- TlCdZrMg (Pmmm, orthorhombic): r2SCAN quadrupole coupling size (Zr) 5.28 MHz, highest NQR line (Zr) 1.48 MHz, field gradient Vzz (Cd) 10.7 ×10²¹ V/m², field gradient's asymmetry (Cd) 0.83, field gradient Vzz (Tl) 36.1 ×10²¹ V/m², field gradient's asymmetry (Tl) 0.37
- Y3Co2Ga (P4/mmm): r2SCAN electrons per atom (filled shells, Ga 4p) 2.3, band centre from the Fermi level (filled shells, Ga 4p) -1.84 eV
- CuC$_{10}$N$_{4}$H$_{4}$S$_{4}$Cl$_{2}$ (P$\bar{1}$, triclinic): HSE06 computed band gap 1.4 eV
- Cmc21 Al4CO4(110) on R-3m GaGeTe(0001): r2SCAN+rVV10 with HSE06 band edges valence offset (film less substrate) -2.42 eV, conduction offset (film less substrate) 1.98 eV
- Sn$_{2}$NiBa (R$\bar{3}$m, rhombohedral): LDA energy of formation -0.5 eV/atom
- Ruddlesden-Popper CoLa$_{2}$O$_{4}$ (I4/mmm, tetragonal): r2SCAN+U quadrupole coupling size (Co) 114 MHz, highest NQR line (Co) 24.5 MHz
- orthorhombic perovskite TcSrO$_{3}$ (Pnma, orthorhombic), 600 K: r2SCAN frequency below which heat is carried in 100 nm grains (50%) 148 cm-1, frequency below which heat is carried in 100 nm grains (90%) 600 cm-1
- Ta$_{3}$SeIBr$_{6}$ (P3m1, trigonal): r2SCAN+rVV10 mean Bader charge (Ta) 1.51 e, mean Bader charge (Se) -0.74 e, mean Bader charge (I) -0.47 e, mean Bader charge (Br) -0.55 e